DFT results

Compound & Space group & System & Theory & Remark & Result \\
\hline
calcium tin oxide (Ca$_2$SnO$_4$) & #55 & H$_\text{i}$ center & DD-RSH-CAM & - & (1+/1−) transition level above the valence band 4.76 eV; (1+/1−) transition level below the conduction band 1.19 eV \\
tetragonal double perovskite CaO$_6$Sr$_2$W & - & V$_\text{O}$ center, crystallographic site 4e, x/a = 0, y/b = 0, z/c = 0.27 & DD-RSH-CAM & further charges may be stable; The perfect crystal gains by a distortion that a defect or a carrier set off in another calculation, so it is probably unstable at 0 K, and these numbers are for the undistorted form & (2+/1+) double donor level above the valence band 4.60 eV; (2+/1+) double donor level below the conduction band 1.29 eV; (1+/0) donor level above the valence band 5.22 eV; donor ionization energy (1+/0) 0.68 eV \\
O$_9$Sc$_2$Se$_3$ & #176 & V$_\text{O}$ center, site multiplicity 12, Wyckoff letter i, coordinates 0.17, 0.75, 0.58 & DD-RSH-CAM & further charges may be stable & (2+/1+) double donor level above the valence band 2.68 eV; (2+/1+) double donor level below the conduction band 5.31 eV; (1+/0) donor level above the valence band 3.55 eV; donor ionization energy (1+/0) 4.44 eV \\
3C-CSi & #216 & Cl$_\text{C}$ center & HSE06 & further charges may be stable & (3+/2+) triple donor level above the valence band 1.39 eV; (3+/2+) triple donor level below the conduction band 0.84 eV; (2+/1+) double donor level above the valence band 1.74 eV; (2+/1+) double donor level below the conduction band 0.49 eV; donor ionization energy (1+/0) 0.04 eV \\